Simulation summary

## CaMgGe [P4/nmm], substitutional As impurity at the Ge site (As_Ge), substitution level 1/8
SevenNet-l3i5 (machine-learned potential) results
substitution energy: -0.88 eV

## Ni2Ge [P63/mmc], As substituting for Ge, 1 in 12
SCAN results
remark: doubtful: it includes the strain energy of another functional's geometry
substitution energy: 0.30 eV

## MnPd5S [P4/mmm], substitutional vanadium impurity at the Mn site, substitution level 1/4
PBEsol results
substitution energy: 0.03 eV

## TiW2NbSe8 [P-6m2], substitutional Ta impurity at the W site (Ta_W), substitution level 1/8
r2SCAN results
remark: doubtful: it includes the strain energy of another functional's geometry
substitution energy: -0.98 eV

## antiperovskite Rb3AuO [Pm-3m], Zn substituting for Au, 1 in 7
HSE06 results
remark: doubtful: it includes the strain energy of another functional's geometry
substitution energy: 1.70 eV

## Sn5Ge7 [P-4m2], Ga substituting for Ge (site 4 of 4), 1 in 14
optB88-vdW results
substitution energy: -0.01 eV

## YTaN2 [R-3m], substitutional Lu impurity at the Y site (Lu_Y), substitution level 1/7
r2SCAN+rVV10 results
substitution energy: -0.14 eV

## SrSnS2 [Pmc21], substitutional P impurity at the S site (P_S) (next to 4 Sn and 2 Sr), substitution level 1/16
r2SCAN results
remark: doubtful: it includes the strain energy of another functional's geometry
substitution energy: 1.76 eV

## L12 TaIr3 [Pm-3m], W substituting for Ta, 1 in 8
PET-OMat-S (machine-learned potential) results
substitution energy: 1.45 eV

## Au3Ag7In2 [P2/m], Zn substituting for In, 1 in 4
HSE06 results
substitution energy: 0.25 eV

## In3Se4, substitutional Pb impurity at the In site (Pb_In) (6-fold site) in a sheet, substitution level 1/12
SCAN+rVV10 results
remark: doubtful: it includes the strain energy of another functional's geometry
substitution energy: 0.33 eV

## TiMo2VS8 [P3m1], substitutional Se impurity at the S site (Se_S) (site 2 of 8), substitution level 1/24
vdW-DF2 results
substitution energy: 0.62 eV

## CaGa4O7 [C2/c], substitutional W impurity at the Ca site (W_Ca), substitution level 1/4
HSE06 results
substitution energy: 8.57 eV

## Zr2WMoS8 [Pm], substitutional Nb impurity at the Zr site (Nb_Zr) (site 2 of 2), substitution level 1/8
rVV10 results
substitution energy: 0.51 eV

## Ti6MoFe [I4/mmm], substitutional Nb impurity at the Mo site (Nb_Mo), substitution level 1/4
r2SCAN results
substitution energy: 0.82 eV

## Cu3AlTe4 [P-43m], substitutional Co impurity at the Al site (Co_Al), substitution level 1/4
rVV10 results
remark: doubtful: it includes the strain energy of another functional's geometry
substitution energy: 0.94 eV

## rock-salt ScS [Fm-3m], substitutional Co impurity at the Sc site (Co_Sc), substitution level 1/16
mBEEF results
remark: doubtful: it includes the strain energy of another functional's geometry
substitution energy: 2.08 eV

## TiTaPtAl3 [Amm2], substitutional Ni impurity at the Pt site (Ni_Pt), substitution level 1/6
PBEsol results
substitution energy: 1.11 eV

## MgPb5SSe5 [P2/m], substitutional P impurity at the Se site (P_Se) (next to 6 Pb), substitution level 1/10
vdW-DF2 results
remark: doubtful: it includes the strain energy of another functional's geometry
substitution energy: 2.05 eV

## Ba2Au4ZnGa3 [C222], substitutional Si impurity at the Ga site (Si_Ga) (4-fold site), substitution level 1/9
vdW-DF-cx results
remark: doubtful: it includes the strain energy of another functional's geometry
substitution energy: 0.09 eV